First-principles data

ordered Hg0.2Cd0.8Po (space group R3m); r2SCAN+rVV10; solar absorptance α_s (opaque) 66 %; fraction of daylight transmitted by a 10-nm-thick film 37 %; width of the hyperbolic region 0.00 eV; mean imaginary part of the interband dielectric function from 800 to 2500 nm 4.0
CaAc2TlN (space group P4/mmm); r2SCAN+rVV10; solar absorptance α_s (opaque) 53 %; fraction of daylight transmitted by a 10-nm-thick film 31 %; width of the hyperbolic region 0.00 eV; mean imaginary part of the interband dielectric function from 800 to 2500 nm 21
BiSnSe (space group Cm); r2SCAN+rVV10; solar absorptance α_s (opaque) 42 %; fraction of daylight transmitted by a 10-nm-thick film 16 %; width of the hyperbolic region 0.00 eV; mean imaginary part of the interband dielectric function from 800 to 2500 nm 32